Simulation summary

| Compound | Space group | Case | Method | Remark | Result |
|---|---|---|---|---|---|
| Ba3CaSi2 | Ibam, no. 72 | at 300 K | r²SCAN | - | lattice thermal conductivity (κl) along [100] 0.86 W/m-K; κL along b 1.1 W/m-K; phonon thermal conductivity parallel to c 1.5 W/m-K |
| Fm-3m LiCl(100) on I-42d AgInS2(101) | - | - | r2SCAN+rVV10 with HSE06 band edges | - | hole barrier from LiCl into AgInS2 -2.64 eV; electron barrier from AgInS2 into LiCl 3.80 eV |
| cubic scandia | - | Si–vacancy complex (Si_Sc–Vac_Sc) | r²SCAN | - | energy of the lowest-lying structure found with net charge -2 and pair distance 4.92 Å, referenced to the closest pair 0.60 eV; energy of the lowest-lying structure found with net charge -2 and pair distance 4.97 Å, referenced to the closest pair 0.62 eV |
| wurtzite CdS | P63mc | holes | PBEsol on HSE06 bands + SOC | - | phonon cutoff energy 37 meV |
| FePd9Ag2 | P4/mmm | In substituting for Ag, 1 in 4 | MACE-MPA-0 (machine-learned potential) | - | energy of substitution -1.70 eV |
| La2Pd3Si | Fmmm, no. 69 | - | r²SCAN | - | 5d-projected local density of states at the Fermi level per eV per lanthanum atom 0.60; 4f-projected local density of states at the Fermi level per eV per lanthanum atom 0.091; 4d-projected local density of states at the Fermi level per eV per palladium atom 0.29; 3p-projected local density of states at the Fermi level per eV per silicon atom 1.15 |
| GaAlNP | R3m, no. 160 | +0.5% biaxial strain in the (0001) plane | MACE-MPA-0 (machine-learned potential) | - | energy relative to the unstrained structure 0.436 meV per atom; avg. in-plane stress (+ = tension) 0.879 GPa |
| Sc2Pt on an InAs(100) substrate | - | - | r2SCAN with HSE06 band edges | this method failed its lab check | n-type SBH -0.55 eV; p-type SBH 0.80 eV |